Task: estimate the DFT-PBEsol result for Li2SrSiS4 (space group I-42m).
Answer: static dielectric constant ε0 9.4

Task: estimate the DFT-r2SCAN result for In2O3 (space group R-3) (under +1.5% shear between [11-20] and [1-100]).
Answer: static dielectric constant ε0 11.3

Q: What does r2SCANh give for AlZnAsS (space group Pmn21)?
A: The static dielectric constant ε0 is 9.3.

Q: What does DFT-PBEsol give for Ga2ZnGeO6 (space group R3)?
A: The static dielectric constant ε0 is 15.2.

Task: estimate the r2SCAN and r2SCAN+rVV10 result for InBi3Se6 (space group Cmc21).
Answer: static dielectric constant ε0 131.0

Q: What does r2SCAN and r2SCAN+rVV10 give for MoW2Se6 (space group P3m1)?
A: The static dielectric constant ε0 is 11.7.

Task: estimate the DFT-r2SCAN result for CdCu2GeTe2S2 (space group C2).
Answer: static dielectric constant ε0 14.1

Q: What does DFT-r2SCAN give for MgSe (space group P42/mnm)?
A: The static dielectric constant ε0 is 6.5.

Task: estimate the DFT-PBEsol result for BeMgCsCl5 (space group P1).
Answer: static dielectric constant ε0 6.0

Task: estimate the r2SCAN+U, with HSE06's ε∞ result for GaMn2Na5F12 (space group P-1).
Answer: static dielectric constant ε0 9.5

Task: estimate the DFT (LDA) result for Li5NBr2 (space group Immm).
Answer: static dielectric constant ε0 7.6

Q: What does DFT-r2SCAN give for GaBaH5 (space group P21)?
A: The static dielectric constant ε0 is 8.8.